Computed values

r2SCAN gives YScMg2Pd4 (space group R-3m, rhombohedral) a shear modulus of elasticity of 29.6 GPa, a Young modulus of 80.7 GPa, a Poisson's ratio of 0.37, a crystal density of 7.04 g/cm3, an inverse volume compressibility of 99.1 GPa and a universal anisotropic index of 0.39. r2SCAN predicts that DyTiO3Cl (space group C2/m, monoclinic) has a shear modulus of elasticity of 44.4 GPa, a Young modulus of 117 GPa, a Poisson's ratio of 0.31, a crystal density of 5.47 g/cm3, an inverse volume compressibility of 99.4 GPa and a universal anisotropic index of 0.59.